compound; symmetry; case; theory; result; experiment
rocksalt PbPo; -; -; r²SCAN; "electron-phonon coupling λ with 0.1 holes per atom in r2SCAN 0.84; logarithmic mean energy of the phonons that couple with 0.1 holes per atom in r2SCAN 5.0 meV; superconducting temperature by anisotropic theory with 0.1 holes per atom in r2SCAN 3.3 K; superconducting temperature with 0.1 holes per atom in r2SCAN 2.9 K"; -
Ce3Cu3Sb4; I-43d, no. 220; -; r²SCAN; energy of formation -0.9 eV/atom; -
RbTlW2O8; P-3m1, no. 164; -; r²SCAN shifted to the HSE06 gap; "refractive index at long wavelengths 1.77; electronic permittivity 3.12; refractive index at 589 nm 1.80; birefringence at long wavelengths 0.034; birefringence at 589 nm 0.035; Abbe number 36"; -
KNa3I4; Cmmm, no. 65; -; r²SCAN-L; mean electron mass 0.32 m_e; -
CdCl2-type FeCl2; -; -; r²SCAN+rVV10; spin moment of Fe 3.53 μB; ordered moment 4.4 μB (hexagonal, for Fe, neutron diffraction)
C17H6F4I2N2O; P-1; -; r²SCAN+rVV10; energy of formation -0.2 eV/atom; -
Ra2AmF8; C2/m; -; r²SCAN; calculated band gap 1.3 eV; -
Mo2TcGe; P42/mmc, no. 131; (001) surface plane; PBEsol; work function 4.5 eV; -